According to r²SCAN+rVV10, amorphous Ge13S49Se27Te11 (remark: a learned potential made the glass) has an average Born dynamical charge of germanium of 2.56 e, an average Born dynamical charge of sulfur of -0.77 e, an average Born dynamical charge of selenium of -0.24 e and an average Born dynamical charge of tellurium of 0.82 e.